Simulation summary

Cu8Al4CrGeO14 (space group Cm)
functional: r2SCAN meta-GGA
formation energy: -1.8 eV/atom

Ba3In2P4 (space group C2/c), indium interstitial (In_i)
functional: HSE06 hybrid DFT
remark: further charges may be stable
(3+/+) CTL above the VBM: 0.73 eV
(3+/+) CTL below the CBM: 1.09 eV
(+/0) CTL above the VBM: 1.48 eV
(+/0) CTL below the CBM: 0.34 eV
(0/-) CTL above the VBM: 1.66 eV
(0/-) CTL below the CBM: 0.16 eV

TiV2Fe3 (space group P4/mmm)
functional: r2SCAN meta-GGA
ε1 at 633 nm: 2.9
ε″(633 nm): 18

NbVRu (space group P4/nmm)
functional: r2SCAN meta-GGA
absorption cross section per unit volume of a small sphere in water from 400 to 700 nm: 7.4 μm²/μm³
absorption cross section per unit volume of a small sphere in water from 700 to 1350 nm: 3.9 μm²/μm³

Hf2PS2 (space group R-3m)
functional: r2SCAN+rVV10
ρ × λ (worst axis): 279 ×10⁻¹⁶ Ω m²

YNiGe2 (space group Cmcm)
functional: MACE-MPA-0 (machine-learned potential)
cell volume per atom: 18 Å^3/atom

double perovskite CaFeTi2O6
functional: r2SCAN+U
formation energy: -3.0 eV/atom

Na2InSbSe4 (space group P2/m)
functional: r2SCAN+rVV10
distance between the nearest indium and selenium atoms: 2.79 Å
distance between the nearest antimony and selenium atoms: 2.87 Å
distance between the nearest sodium and selenium atoms: 2.96 Å

ThAu2In (space group Fm-3m)
functional: r2SCAN meta-GGA
color coordinate L*: 76
CIELAB red-green coordinate a*: 12
colour coordinate b*: 13
CIELAB chroma: 18

Ba7Ir12B12 (space group R-3m), neutral barium vacancy (VBa), under Ba-rich growth conditions, 3a site at x = 0, y = 0, z = 0
functional: r2SCAN meta-GGA
unrelaxed defect formation energy: 2.46 eV

anatase titanium dioxide (space group I4_1/amd), nitrogen–yttrium complex (NO–YTi)
functional: r2SCAN meta-GGA
(+/2-) CTL above the VBM: 1.64 eV

Ba2Ni(PO4)2 (space group P2_1/c)
functional: r2SCAN+U
E above hull: 19 meV per atom
ρ_calc: 4.59 g cm⁻³

(001)-oriented BaB3C2N surface (space group C2)
functional: r2SCAN meta-GGA
work function: 2.1 eV

Cs3RbTl2F9 (space group P-3m1)
functional: r2SCAN meta-GGA
cesium 5p occupation number per atom: 5.9
EF-referenced center of mass of the occupied Cs 5p partial DOS: -8.51 eV
rubidium 4p occupation number per atom: 5.9
EF-referenced center of mass of the occupied Rb 4p partial DOS: -10.13 eV
thallium 6s occupation number per atom: 0.9
EF-referenced center of mass of the occupied Tl 6s partial DOS: -5.87 eV

YCu2ScTe4 (space group P2/m)
functional: r2SCAN + SOC
remark: The undoped crystal's own electrons and holes change the coefficient by 10 μV/K or more up to 10¹⁸ per cm³ at 300 K, up to 10¹⁹ at 600 K and up to 10²⁰ at 900 K, and the second set's often at heavier doping and lower temperature too. Those values hang on the gap, and on giving electrons and holes the same relaxation time. r2SCAN usually makes a gap too narrow. HSE06 gives these bands a gap of 0.49 eV
Seebeck coefficient α (undoped, direction of maximum σ, T = 300 K): 69 μV K⁻¹
Seebeck coefficient α (undoped, direction of maximum σ, T = 600 K): 45 μV K⁻¹
Seebeck coefficient α (undoped, direction of maximum σ, T = 900 K): 54 μV K⁻¹
Seebeck coefficient S of the undoped material at room temperature along the axis of second-highest conductivity: -92 μV K⁻¹
Seebeck coefficient S of the undoped material at 600 K along the axis of second-highest conductivity: -18 μV K⁻¹
Seebeck coefficient S of the undoped material at 900 K along the axis of second-highest conductivity: 11 μV K⁻¹

Ca2PBr (space group R-3m)
functional: r2SCAN+rVV10
cell volume per atom: 27 Å^3/atom